Computed values

[PET-OMat-S (machine-learned potential)] triclinic BaLa4N4Se4Sr3 (space group P1, No. 1): cell volume = 453.9 Å³, number of formula units Z = 1, volume per atom = 28.37 Å³
[rigid-ion Morse (force field)] cubic BaZrO3 (space group Pm-3m): conventional cell volume = 73.89 Å³, number of formula units Z = 1
[HSE06] tetragonal O6ScSr2Ta (space group P4/mmm, No. 123): unit cell volume = 133.2 Å³, number of formula units Z = 1
[rev-vdW-DF2] orthorhombic H2O (space group C2221, No. 20): unit cell volume (Z = 8) = 205.7 Å³
[r2SCAN+rVV10] trigonal Cl2Sn2Te (space group P-3m1, No. 164): volume of the unit cell (5 atoms) = 149.7 Å³
[MACE-MPA-0 (machine-learned potential)] orthorhombic Ca2MgSe3 (space group Immm, No. 71): cell volume V (Z = 2) = 297.6 Å³, volume per atom = 24.80 Å³
[PBE] NaCl-type BrCs: unit cell volume = 403.7 Å³, number of formula units Z = 4
[WC] Ag2Au3Sn (space group C2): unit-cell volume (Z = 2) = 214.2 Å³, volume per atom = 17.85 Å³
[HSE06] hexagonal Ag8HgSr2Zn (space group P-6m2, No. 187): cell volume = 268.7 Å³, number of formula units Z = 1
[r2SCAN] V6Fe7 (space group R-3m): unit cell volume (hexagonal axes) = 480.5 Å³, number of formula units Z = 3
[PET-OMat-S (machine-learned potential)] MnFeCo3Pd3 (space group Pmmm): unit cell volume (8 atoms) = 104.5 Å³
[PET-OMat-S (machine-learned potential)] tetragonal ReV7 (space group I4/mmm, No. 139): volume of the conventional unit cell (Z = 2) = 217.0 Å³, volume per atom = 13.56 Å³